Simulation summary

tetragonal scheelite BiVO4 / r2SCANh / unit cell volume 302.4 Å³ / number of formula units Z 4